Simulation summary

| formula | symmetry | experiment | method | result |
|---|---|---|---|---|
| Bi2K3Rb3 | P3m1, No. 156 | - | r2SCAN+rVV10 | E_hull 35 meV/atom; cohesive energy (E_coh) 1.77 eV/atom; D_calc 3.46 g/cm3; ΔE_f with SOC -0.471 eV/atom |
| OOsPPa | P4/nmm, No. 129 | - | DFT-r2SCAN | E_hull 0.0 meV/atom; cohesive energy (E_coh) 7.19 eV/atom; D_calc 12.87 g/cm3; ΔE_f with SOC -2.014 eV/atom |
| BaO4Re | I4_1/a, No. 88 | - | DFT-r2SCAN | E_hull 21 meV/atom; cohesive energy (E_coh) 5.84 eV/atom; D_calc 6.31 g/cm3; ΔE_f with SOC -2.341 eV/atom |
| AgSe3SrY | Cmcm, No. 63 | - | r2SCAN+rVV10 | E_hull 9 meV/atom; cohesive energy (E_coh) 4.68 eV/atom; D_calc 5.71 g/cm3 |
| CeCs4Se8Y3 | R-3m, No. 166 | - | r2SCAN+rVV10 | E_hull 4 meV/atom; cohesive energy (E_coh) 4.67 eV/atom; D_calc 4.98 g/cm3 |
| C2H4N4O2S2 | P2_1/c, No. 14 | - | r2SCAN+rVV10 | E_hull 251 meV/atom; cohesive energy (E_coh) 4.24 eV/atom; D_calc 1.91 g/cm3 |
| C8H8N2O4 | P-1, No. 2 | - | r2SCAN+rVV10 | E_hull 344 meV/atom; cohesive energy (E_coh) 4.88 eV/atom; D_calc 1.64 g/cm3 |
| olivine-type Mn2S4Si | - | Mn2S4Si (phase not stated): density 3.157 g/cm³ (single crystal, orthorhombic, X-ray density) | DFT-r2SCAN | E_hull 0.0 meV/atom; cohesive energy (E_coh) 4.25 eV/atom; D_calc 3.21 g/cm3 |
| F6NO2P | Cmmm, No. 65 | - | r2SCAN+rVV10 | E_hull 8 meV/atom; cohesive energy (E_coh) 3.93 eV/atom; D_calc 2.81 g/cm3 |
| AsO4P | Pnma, No. 62 | - | r2SCAN+rVV10 | E_hull 0.0 meV/atom; cohesive energy (E_coh) 4.92 eV/atom; D_calc 3.79 g/cm3 |
| LiNa2O4V | Pmn2_1, No. 31 | - | DFT-r2SCAN | E_hull 21 meV/atom; cohesive energy (E_coh) 4.86 eV/atom; D_calc 2.65 g/cm3 |
| Bi2Cs3Na2Rb | P3m1, No. 156 | - | r2SCAN+rVV10 | E_hull 5 meV/atom; cohesive energy (E_coh) 1.84 eV/atom; D_calc 4.32 g/cm3; ΔE_f with SOC -0.515 eV/atom |
| SrGe2B2O8 | Pnma | - | DFT-r2SCAN | E_hull 6 meV/atom; cohesive energy (E_coh) 5.85 eV/atom; D_calc 4.13 g/cm3 |
| CCrNaO7P | P2_1, No. 4 | - | r2SCAN+U | E_hull 80 meV/atom; D_calc 2.73 g/cm3 |
| AuCa2Sr2 | C2/m, No. 12 | - | DFT-r2SCAN | E_hull 72 meV/atom; cohesive energy (E_coh) 2.56 eV/atom; D_calc 3.63 g/cm3; ΔE_f with SOC -0.328 eV/atom |
| NaEuBO3 | C2/m | - | DFT-r2SCAN | E_hull 0.0 meV/atom; cohesive energy (E_coh) 5.71 eV/atom; D_calc 5.36 g/cm3 |